First-principles data

formula & symmetry & observed & method & result \\
\hline
CrCoAlB2 & Amm2 & - & r²SCAN & energy above the ground-state hull 111 meV per atom; atomization energy per atom 5.15 eV atom⁻¹; N(EF) 0.23 per eV per atom; γ_bare 2.70 mJ/(mol K²); crystal density 5.72 g cm⁻³ \\
orthorhombic HfTiMo & Amm2 & - & r²SCAN & energy above the ground-state hull 51 meV per atom; atomization energy per atom 5.60 eV atom⁻¹; N(EF) 1.20 per eV per atom; γ_bare 8.49 mJ/(mol K²); crystal density 9.80 g cm⁻³; E_form (SOC) -0.044 eV atom⁻¹ \\
monoclinic TaAs2 & C2/m & density 10.34 g/cm³ (NbAs2 type, X-ray density, X-ray diffraction) & r²SCAN & energy above the ground-state hull 0.0 meV per atom; atomization energy per atom 5.10 eV atom⁻¹; N(EF) 0.07 per eV per atom; γ_bare 0.48 mJ/(mol K²); crystal density 10.14 g cm⁻³; E_form (SOC) -0.535 eV atom⁻¹ \\
orthorhombic Ag2HgSnTe2Se2 & Fmm2 & - & r2SCAN+rVV10 & energy above the ground-state hull 47 meV per atom; atomization energy per atom 2.81 eV atom⁻¹; N(EF) 0.015 per eV per atom; γ_bare 0.32 mJ/(mol K²); crystal density 6.47 g cm⁻³; E_form (SOC) -0.190 eV atom⁻¹ \\